DFT results

When substitutional W on the vanadium site in V3Co intermetallic [Pm-3n] (on 1 of 24 sublattice sites) is calculated with hybrid DFT (HSE06), the substitution energy is 0.7 eV.

We ran DFT (r2SCAN) on Nb3Rh intermetallic [Pm-3n] (-1% (111) biaxial strain) and found that its lowest optical phonon at the zone centre (negative if imaginary) is 109.3 cm⁻¹.

When interstitial O in lithium praseodymium oxide LiPrO2 [P2_1/c] is calculated with r2SCAN with HSE06 band edges (remark: further charges may be stable), the zero phonon line (hole capture at charge -1) is 2.51 eV, the relaxation energy (hole capture at charge -1) is 2.04 eV, the mean phonon energy (hole capture at charge -1) is 27 meV, the lower bound on the Huang Rhys factor (hole capture at charge -1) is 76.0 and the classical barrier to nonradiative capture (hole capture at charge -1) is 0.03 eV.

We ran DFT (r2SCAN) on SrGeO3 [P2_1/c] and found that its elastic constant (C11) is 85.9 GPa, its elastic constant (C12) is 37.4 GPa, its elastic constant (C13) is 54.6 GPa, its elastic constant (C22) is 106 GPa, its elastic constant (C23) is 46.0 GPa and its elastic constant (C33) is 170 GPa.